Compound & Symmetry & Theory & Result \\
\hline
As2AuSb & C2/m & r²SCAN & unscreened plasma energy of free electrons 6.88 eV; least unscreened plasma energy over polarisations 5.88 eV; lowest plasmon 17.24 eV; plasmonic quality −ε1/ε2 at 633 nm 0.52; sunlight absorbed by an opaque piece 33 %; daylight through a 10 nm film 22 % \\
Li3Zn2 & R-3m & r²SCAN & unscreened plasma energy of free electrons 6.50 eV; least unscreened plasma energy over polarisations 4.59 eV; lowest plasmon 3.18 eV; width of clear window above plasmon 0.00 eV; plasmonic quality −ε1/ε2 at 633 nm 2.1; sunlight absorbed by an opaque piece 23 % \\
AlCa2Zn6 & P-3m1 & r²SCAN & unscreened plasma energy of free electrons 5.39 eV; least unscreened plasma energy over polarisations 5.28 eV; lowest plasmon 12.32 eV; plasmonic quality −ε1/ε2 at 633 nm 1.3; sunlight absorbed by an opaque piece 24 %; daylight through a 10 nm film 27 % \\
Ag2Mg8Ru & C2/m & r²SCAN & unscreened plasma energy of free electrons 4.60 eV; least unscreened plasma energy over polarisations 3.25 eV; lowest plasmon 11.24 eV; plasmonic quality −ε1/ε2 at 633 nm 0.62; sunlight absorbed by an opaque piece 29 %; daylight through a 10 nm film 22 % \\
Au2Sr2Zn3 & C2/m & r²SCAN & unscreened plasma energy of free electrons 4.65 eV; least unscreened plasma energy over polarisations 3.53 eV; lowest plasmon 9.02 eV; plasmonic quality −ε1/ε2 at 633 nm 0.64; sunlight absorbed by an opaque piece 33 %; daylight through a 10 nm film 30 % \\
Ag3Ca2Zn2 & C2/m & r²SCAN & unscreened plasma energy of free electrons 5.03 eV; least unscreened plasma energy over polarisations 3.94 eV; lowest plasmon 9.12 eV; plasmonic quality −ε1/ε2 at 633 nm 1.2; sunlight absorbed by an opaque piece 27 %; daylight through a 10 nm film 39 % \\
AuSb3Zr2 & P-4m2 & r²SCAN & unscreened plasma energy of free electrons 4.07 eV; least unscreened plasma energy over polarisations 2.01 eV; lowest plasmon 16.00 eV; sunlight absorbed by an opaque piece 47 %; daylight through a 10 nm film 31 %; width of hyperbolic range 0.00 eV \\
Ti2Ni4Cu3 & P-3m1 & r²SCAN & unscreened plasma energy of free electrons 3.19 eV; least unscreened plasma energy over polarisations 2.56 eV; lowest plasmon 13.98 eV; sunlight absorbed by an opaque piece 39 %; daylight through a 10 nm film 17 %; width of hyperbolic range 0.00 eV \\
Sr3MgAl8 & R3m & r²SCAN & unscreened plasma energy of free electrons 5.09 eV; least unscreened plasma energy over polarisations 4.82 eV; lowest plasmon 12.77 eV; plasmonic quality −ε1/ε2 at 633 nm 0.47; sunlight absorbed by an opaque piece 30 %; daylight through a 10 nm film 21 % \\
B2SV5 & I4/mcm & r²SCAN & unscreened plasma energy of free electrons 4.13 eV; least unscreened plasma energy over polarisations 3.88 eV; lowest plasmon 22.83 eV; sunlight absorbed by an opaque piece 41 %; daylight through a 10 nm film 19 %; width of hyperbolic range 0.00 eV \\
InPd2Ti2 & P4/mbm & r²SCAN & unscreened plasma energy of free electrons 3.66 eV; least unscreened plasma energy over polarisations 2.59 eV; lowest plasmon 12.39 eV; plasmonic quality −ε1/ε2 at 633 nm 0.11; sunlight absorbed by an opaque piece 41 %; daylight through a 10 nm film 20 % \\
LaMgNiZn2 & Imm2 & r²SCAN & unscreened plasma energy of free electrons 5.17 eV; least unscreened plasma energy over polarisations 4.70 eV; lowest plasmon 12.23 eV; plasmonic quality −ε1/ε2 at 633 nm 0.30; sunlight absorbed by an opaque piece 32 %; daylight through a 10 nm film 24 % \\
Y2CuGa3 & Pmm2 & r²SCAN & unscreened plasma energy of free electrons 4.77 eV; least unscreened plasma energy over polarisations 3.89 eV; lowest plasmon 14.10 eV; plasmonic quality −ε1/ε2 at 633 nm 0.31; sunlight absorbed by an opaque piece 44 %; daylight through a 10 nm film 36 % \\
LaIrGe2 & Immm & r²SCAN & unscreened plasma energy of free electrons 2.88 eV; least unscreened plasma energy over polarisations 1.99 eV; lowest plasmon 15.40 eV; sunlight absorbed by an opaque piece 51 %; daylight through a 10 nm film 29 %; width of hyperbolic range 0.00 eV \\
LaMnNi3Al & P-6m2 & r²SCAN & unscreened plasma energy of free electrons 4.10 eV; least unscreened plasma energy over polarisations 3.17 eV; lowest plasmon 12.52 eV; plasmonic quality −ε1/ε2 at 633 nm 0.14; sunlight absorbed by an opaque piece 41 %; daylight through a 10 nm film 27 % \\
LaSb2Zr & R-3m & r2SCAN+rVV10 & unscreened plasma energy of free electrons 3.73 eV; least unscreened plasma energy over polarisations 3.64 eV; lowest plasmon 14.96 eV; sunlight absorbed by an opaque piece 56 %; daylight through a 10 nm film 34 %; width of hyperbolic range 0.00 eV \\
CaPt3Ga4 & P4/mmm & r²SCAN & unscreened plasma energy of free electrons 6.08 eV; least unscreened plasma energy over polarisations 5.35 eV; lowest plasmon 14.42 eV; plasmonic quality −ε1/ε2 at 633 nm 1.5; sunlight absorbed by an opaque piece 26 %; daylight through a 10 nm film 42 % \\
YFeBN & P4/nmm & r²SCAN & unscreened plasma energy of free electrons 3.24 eV; least unscreened plasma energy over polarisations 1.93 eV; lowest plasmon 15.38 eV; sunlight absorbed by an opaque piece 54 %; daylight through a 10 nm film 38 %; width of hyperbolic range 0.16 eV \\
GaIn5Sr & P4/mmm & r²SCAN & unscreened plasma energy of free electrons 6.10 eV; least unscreened plasma energy over polarisations 5.83 eV; lowest plasmon 11.22 eV; plasmonic quality −ε1/ε2 at 633 nm 0.84; sunlight absorbed by an opaque piece 23 %; daylight through a 10 nm film 18 % \\
CaPtAl9 & P63/mmc & r²SCAN & unscreened plasma energy of free electrons 4.34 eV; least unscreened plasma energy over polarisations 4.22 eV; lowest plasmon 15.38 eV; plasmonic quality −ε1/ε2 at 633 nm 0.30; sunlight absorbed by an opaque piece 32 %; daylight through a 10 nm film 12 % \\
PtSnSr2 & P21/m & r²SCAN & unscreened plasma energy of free electrons 1.95 eV; least unscreened plasma energy over polarisations 0.88 eV; lowest plasmon 10.40 eV; sunlight absorbed by an opaque piece 55 %; daylight through a 10 nm film 45 %; width of hyperbolic range 0.00 eV \\
ScVFe & Imma & r²SCAN & unscreened plasma energy of free electrons 2.87 eV; least unscreened plasma energy over polarisations 2.64 eV; lowest plasmon 15.45 eV; plasmonic quality −ε1/ε2 at 633 nm 0.21; sunlight absorbed by an opaque piece 40 %; daylight through a 10 nm film 22 % \\
Ga3Ru4Sc & Pmmm & r²SCAN & unscreened plasma energy of free electrons 4.80 eV; least unscreened plasma energy over polarisations 3.40 eV; lowest plasmon 19.04 eV; sunlight absorbed by an opaque piece 41 %; daylight through a 10 nm film 39 %; width of hyperbolic range 0.00 eV \\
PdCuAu2 & P4/mmm & r²SCAN & unscreened plasma energy of free electrons 7.01 eV; least unscreened plasma energy over polarisations 6.57 eV; plasmonic quality −ε1/ε2 at 633 nm 0.48; sunlight absorbed by an opaque piece 34 %; daylight through a 10 nm film 30 %; width of hyperbolic range 0.00 eV \\